[r2SCAN meta-GGA] Fe4AlGe in C2/m: smallest iron–iron separation d_min = 2.46 Å, shortest Fe–Ge bond length = 2.52 Å, shortest Fe–Al bond length = 2.54 Å
[r2SCAN+U] NaLi₂NpO₄ in #119: shortest Np–O bond length = 1.97 Å, shortest Li–O bond length = 2.11 Å, shortest Na–O bond length = 2.28 Å
[r2SCAN+U] Ra4CoRe2O12 in R-3m: shortest Re–O bond length = 1.83 Å, shortest Co–O bond length = 2.18 Å, shortest Ra–O bond length = 2.87 Å
[r2SCAN meta-GGA] Cs₂NaAu₃(CN)₆ in #194: shortest C–N bond length = 1.16 Å, shortest Au–C bond length = 1.97 Å, shortest Na–N bond length = 2.46 Å, shortest Cs–N bond length = 3.26 Å
[r2SCAN meta-GGA] NaLuPdO₃ in #12: shortest Pd–O bond length = 1.94 Å, shortest Lu–O bond length = 2.16 Å, shortest Na–O bond length = 2.29 Å